Simulation summary

1. 2H-PbI2: optB86b-vdW cell volume 126.6 Å³, number of atoms in the cell 3, volume per atom 42.19 Å³
2. Rb2TiBr4Cl2 [I4/mmm, tetragonal]: optB88-vdW cell volume (18 atoms) 545.0 Å³, volume per atom 30.28 Å³
3. Ra2InPaO6 [P4/mmm]: r2SCAN meta-GGA cell volume 166.9 Å³, number of atoms in the cell 10, volume per atom 16.69 Å³
4. SrCaPt2Al intermetallic [Imm2, orthorhombic]: HISS+SOC cell volume (10 atoms) 226.1 Å³
5. K4SnI6 (potassium tin iodide) [Pbam, orthorhombic]: DFT (PBE) cell volume 960.3 Å³, number of formula units Z 2, volume per atom 43.65 Å³
6. FeO (iron oxide) [P6_3/mmc, hexagonal]: DFT (PBEsol) (remark: doubtful) cell volume (Z = 2) 44.40 Å³, volume per atom 11.10 Å³
7. GaAlSb2 (gallium aluminum antimonide) [P3m1, trigonal]: DFT (PBE) cell volume 121.6 Å³, number of formula units Z 1
8. NaLiScF5 [Cmc21]: r2SCAN meta-GGA cell volume (32 atoms) 443.5 Å³